Simulation summary

1. Ir3Zn gate on amorphous ZrO2: r2SCAN with HSE06 band edges (remark: a learned potential made the glass; doubtful) hole barrier 3.428 eV
2. RhPt2Bi4 (No. 12): DFT (r2SCAN) absorption of a small sphere in water (400 to 700 nm) 15 μm²/μm³, absorption of a small sphere in water (700 to 1350 nm) 3.6 μm²/μm³
3. Ba4ZrO6 (R-3c): DFT (r2SCAN) hole mass (in the ab plane) 3.2 m_e, hole mass (along c) 0.77 m_e
4. LiSrGaN2 (No. 12): DFT (r2SCAN) electron effective mass 0.27 electron masses